{"formula": "BaTi4(PO4)6", "sg": "R-3", "xc": "r2SCAN shifted to the HSE06 gap", "direct-transition absorption onset at α = 1 × 10⁴ cm⁻¹ [eV]": 4.68, "calculated absorption onset relative to the band gap [eV]": 0.02, "direct-transition absorption onset at α = 10 × 10⁴ cm⁻¹ [eV]": 4.80, "direct absorption coefficient at 589 nm [per μm]": 0.00, "η_max of an ideal 0.5 μm thick solar cell (direct transitions only) [%]": 0.0}
{"formula": "Cs2PtO2", "sg": "I4/mmm", "xc": "r2SCAN+rVV10 shifted to the HSE06 gap", "direct-transition absorption onset at α = 1 × 10⁴ cm⁻¹ [eV]": 2.94, "calculated absorption onset relative to the band gap [eV]": 0.00, "direct absorption coefficient at 589 nm [per μm]": 0.00, "η_max of an ideal 0.5 μm thick solar cell (direct transitions only) [%]": 2.0}
{"formula": "C7H3AgN2O2S", "sg": "P2_1/c", "xc": "r2SCAN+rVV10 shifted to the HSE06 gap", "direct-transition absorption onset at α = 1 × 10⁴ cm⁻¹ [eV]": 3.15, "calculated absorption onset relative to the band gap [eV]": 0.16, "direct-transition absorption onset at α = 10 × 10⁴ cm⁻¹ [eV]": 3.85, "direct absorption coefficient at 589 nm [per μm]": 0.00, "η_max of an ideal 0.5 μm thick solar cell (direct transitions only) [%]": 3.0}
{"formula": "NaTiBr4", "sg": "P2/m", "xc": "r2SCAN+U+rVV10 shifted to the HSE06 gap", "direct-transition absorption onset at α = 1 × 10⁴ cm⁻¹ [eV]": 2.91, "calculated absorption onset relative to the band gap [eV]": 0.10, "direct-transition absorption onset at α = 10 × 10⁴ cm⁻¹ [eV]": 3.76, "direct absorption coefficient at 589 nm [per μm]": 0.00, "η_max of an ideal 0.5 μm thick solar cell (direct transitions only) [%]": 3.3}